{"formula": "La2Ni3Si", "sg": "Fmmm", "xc": "r2SCAN", "computed energy gap [eV]": 0.00}
{"formula": "Tl3MoF7", "sg": "Cm", "xc": "HSE06", "computed energy gap [eV]": 2.94}
{"formula": "K2CdNpO6", "sg": "Fm-3m", "xc": "HSE06", "computed energy gap [eV]": 0.00}
{"formula": "C28H26N4S4", "sg": "P-1", "case": "under an applied pressure of 1.5 GPa", "xc": "HSE06+D3(BJ)", "computed energy gap [eV]": 1.19}